Simulation summary

Calculations on Y3Cu2Zn2P5 (R-3m) with r2SCAN yield a density of 5.06 g/cm^3, an E_hull (compound itself excluded from the hull) of 11 meV atom⁻¹, an atomisation energy per atom of 4.40 eV atom⁻¹ and an electronic DOS g(E_F) of 0.09 per eV per atom.
Calculations on the Ca-Cd-Zn compound CaCdZn4 (P-6m2, no. 187) with r2SCAN yield a density of 6.22 g/cm^3, an E_hull (compound itself excluded from the hull) of 49 meV atom⁻¹, an atomisation energy per atom of 1.72 eV atom⁻¹ and an electronic DOS g(E_F) of 0.31 per eV per atom.
With PBE, we obtain for the tantalum carbide Ta6C5 (C2/m, no. 12) a density of 14.30 g/cm^3, an E_hull (compound itself excluded from the hull) of -35 meV atom⁻¹, an atomisation energy per atom of 8.65 eV atom⁻¹ and an electronic DOS g(E_F) of 0.33 per eV per atom.
With r2SCAN+rVV10, we obtain for the cesium aluminum sulfide CsAlS2 (C2/c, no. 15) a density of 3.09 g/cm^3, an E_hull (compound itself excluded from the hull) of -75 meV atom⁻¹ and an atomisation energy per atom of 4.23 eV atom⁻¹.
Calculations on Na2(NO3)(OH) (Cm) with r2SCAN+rVV10 yield a density of 2.21 g/cm^3, an E_hull (compound itself excluded from the hull) of 24 meV atom⁻¹ and an atomisation energy per atom of 3.78 eV atom⁻¹.
With PBE, we obtain for tetragonal BiCoO3 (P4mm) a density of 7.76 g/cm^3, an E_hull (compound itself excluded from the hull) of 92 meV atom⁻¹ and an atomisation energy per atom of 4.41 eV atom⁻¹.
With r2SCAN, we obtain for the manganese palladium phosphide MnPdP (P-62m, no. 189) a density of 7.34 g/cm^3, an atomisation energy per atom of 4.11 eV atom⁻¹ and an electronic DOS g(E_F) of 0.30 per eV per atom.
Calculations on CrAsO4 (P-421m) with r2SCAN+U yield a density of 5.54 g/cm^3 and an E_hull (compound itself excluded from the hull) of 18 meV atom⁻¹.